DFT results

[DFT (r2SCAN)] Mg2IrCu3 (space group R-3m): volume = 14.5 Å³/atom
[DFT (r2SCAN)] Al3TiN4 (space group Pm-3m), neutral aluminum vacancy defect (Vac_Al), Al-rich conditions: formation energy = -0.70 eV